formula & space group & functional & result \\
\hline
K4Mg3NiF12 & Im-3m & PET-OMat-S+D3(BJ) (machine-learned potential) & unit-cell volume 520.1 Å³; number of atoms in the cell 40 \\
Ga3Cu2Hf2 & No. 139 & r2SCAN & unit-cell volume (Z = 2) 223.2 Å³ \\